{"formula": "Zn3PBi", "sg": "Pmm2", "xc": "MACE-MPA-0 (machine-learned potential)", "cell volume [Å³]": 113.5, "number of formula units Z": 1}
{"formula": "ordered InAs0.6Sb0.4", "sg": "Imm2", "xc": "GGA-PBEsol", "cell volume [Å³]": 612.7, "number of atoms in the cell": 20}
{"formula": "Er(OH)Se", "sg": "P3m1", "xc": "r2SCAN+rVV10", "cell volume (Z = 1) [Å³]": 56.80}
{"formula": "CdGeO2", "sg": "Pnma", "xc": "rev-vdW-DF2", "cell volume [Å³]": 242.2, "number of atoms in the cell": 16}